Computed values

formula; space group; case; functional; remark; result
monoclinic CaLaAlSiN₄; No. 4; -; r2SCAN+U, at the ground state's structure; -; estimated energy separation from the Ce³⁺ 5d state to the conduction band minimum 0.49 eV
tetragonal osmium tetroxide (OsO₄); No. 121; -; r2SCAN+rVV10; -; CBM effective mass 2.10 m0
amorphous InSiOx (In:Si = 75:25); -; -; r2SCAN+rVV10; a learned potential made the glass; "vibrational specific heat (harmonic, T = 500 K) 0.481 J g⁻¹ K⁻¹; vibrational specific heat (harmonic, T = 600 K) 0.499 J g⁻¹ K⁻¹"
tetragonal NbMn₄Ni₁₅; No. 123; -; DFT-r2SCAN; -; "niobium electric field gradient (Vzz) 0.23 ×10²¹ V/m²; EFG asymmetry parameter η at the Nb site 0.00; magnitude of e²qQ/h at the Nb site 1.79 MHz; frequency of the uppermost Nb NQR line 0.298 MHz"
tetragonal Ag₁₂Zn₃In; No. 123; -; DFT-r2SCAN; -; "shear modulus G 28.3 GPa; Young's modulus (Y) 77.7 GPa; ν 0.37; density 9.83 g/cm3; K 101 GPa; universal anisotropy 1.9"
orthorhombic BeZn₃Se₃Te; No. 25; -; DFT-r2SCAN; -; volume 22.7 Å^3/atom
rhombohedral Ag₆As₂O₆SeS; No. 146; -; DFT-r2SCAN; -; directional harmonic mean hole mass ⟨1/mh*⟩⁻¹ 0.781 m0
2H-tungsten disulfide; No. 194; As_S center; a hydrogen-like model (on r2SCAN+rVV10's band mass); a hydrogen-like estimate; "acceptor level position above Ev 0.09 eV; depth of the deepest CTL from the closest band edge 0.09 eV"